Simulation summary

Compound  Symmetry  Functional  Energy above hull [meV/atom]  Cohesive energy [eV/atom]  Density [g/cm³]  Formation energy with spin-orbit coupling [eV/atom]
Cs$_{2}$PtTe$_{2}$  #71  r²SCAN+rVV10  0.0  3.52  6.35  -0.960
K$_{2}$Pb$_{2}$Te$_{2}$S  #12  r²SCAN+rVV10  89  3.08  5.02  -0.732